Calculated properties

trigonal CdHgSe2 (P3m1) | Stillinger-Weber (force field) | unit cell volume: 111.7 Å³ | number of formula units Z: 1
SrSnO2 (P21/m) | DFT (LDA) | unit cell volume: 149.0 Å³ | number of atoms in the cell: 8
PbThO3 (P21/m) | DFT (r2SCAN) | unit cell volume (Z = 4): 354.4 Å³ | volume per atom: 17.72 Å³
orthorhombic Mn6CrHf5 (Immm) | DFT-PBEsol (remark: doubtful) | unit cell volume: 350.2 Å³ | number of atoms in the cell: 24
monoclinic BiCsGeS4 (P21/c) | MS2 | unit cell volume: 819.3 Å³ | number of formula units Z: 4
trigonal Ni3CoSi2 (P-3m1) | PET-OMat-S (machine-learned potential) | unit cell volume (Z = 1): 65.01 Å³ | volume per atom: 10.83 Å³
Ag2GaBSe3S (P1) | hybrid DFT (HSE06) | unit cell volume (Z = 1): 169.8 Å³ | volume per atom: 21.22 Å³
B2 ZnO | PET-OMat-S (machine-learned potential) | unit cell volume (Z = 1): 19.63 Å³